AMSET (on r2SCAN's bands) run on KBO2 [R-3c], wavelength: 193, thickness: 1200, diameter: 40, bias: 3, gap: HSE06, bands: semilocal finished: mobility of electrons in the photodiode = 12.0 cm²/(V s), mobility of holes in the photodiode = 0.8 cm²/(V s)